| compound | space group | case | method | remark | result |
|---|---|---|---|---|---|
| Pb2CuWO6 | No. 12 | - | CHGNet 0.3.0 (machine-learned potential) | - | volume 13.5 Å³ per atom |
| Ba2GaAsTe5 | No. 36 | - | r2SCAN+rVV10 | - | field gradient Vzz (Ga) -2.24 ×10²¹ V/m²; field gradient's asymmetry (Ga) 0.63; quadrupole coupling size (Ga) 9.28 MHz; highest NQR line (Ga) 4.94 MHz; field gradient Vzz (As) -7.41 ×10²¹ V/m²; field gradient's asymmetry (As) 0.51 |
| Cs2PbI2At2 | No. 139 | at a pressure of 1.5 GPa | HISS | - | calculated band gap 2.19 eV |
| CaSi on Si(001), with segregated W | - | - | r2SCAN with HSE06 band edges | this method failed its lab check | electron barrier 0.68 eV; hole barrier 0.44 eV |